First-principles data

Formula, Space group, Theory, Average Bader charge of Pa [e], Average Bader charge of Ta [e], Average Bader charge of V [e], Average Bader charge of O [e]
trigonal PaTaVO6, "P-31c, no. 163", r2SCAN+U, 2.94, 2.95, 1.63, -1.25